Q: What does GW (G₀W₀@r2SCAN) give for Sb2TeSe2 in R3m?
A: The calculated band gap is 0.61 eV.

Q: What does DFT (r2SCAN) give for RuRh4 in R-3m?
A: The calculated band gap is 0.00 eV.

Task: estimate the r2SCAN+U result for CoMnAlO4 in P4122.
Answer: calculated band gap 1.55 eV

Task: estimate the DFT (r2SCAN) result for Pb₃CdSe₄ in No. 123 (P4/mmm atomic arrangement) (remark: doubtful: the gap is so narrow that the bands may be crossed or inverted).
Answer: calculated band gap 0.11 eV

Task: estimate the DFT (LDA) result for Rb2Na2MgZn3As4 in Fmm2 (at 1.5 GPa).
Answer: calculated band gap 0.33 eV

Q: What does hybrid DFT (HSE06) give for KInAs₂O₇ in No. 2?
A: The calculated band gap is 4.79 eV.

Task: estimate the DFT (r2SCAN) result for stannite Ag2ZnSiSe4 in I-42m.
Answer: calculated band gap 0.83 eV

Q: What does vdW-DF3-opt2 give for the (010) Y₆Rh₅Pd surface in No. 65 (14.4 Å thick film)?
A: The calculated band gap is 0.00 eV.

Task: estimate the GW (G₀W₀@r2SCAN) result for ordered Ga₀.₂₅Al₀.₇₅Sb in No. 215.
Answer: calculated band gap 1.28 eV

Task: estimate the HSE06+D3(BJ) result for a nanosheet of Cu₂HfSe₃ in No. 11 (2 monolayers).
Answer: calculated band gap 1.18 eV

Q: What does hybrid DFT (HSE06) give for C₄H₁₆Cd₂O₁₅S in No. 15?
A: The calculated band gap is 6.45 eV.

Task: estimate the hybrid DFT (HSE06) result for As2TeSe6 in C2/m.
Answer: calculated band gap 0.00 eV